r2SCAN+U gives cobalt(II) sulfate (Pnma, no. 62) an average Co vibrational frequency ωav of 190 1/cm, an average S vibrational frequency ωav of 691 1/cm and an average O vibrational frequency ωav of 525 1/cm.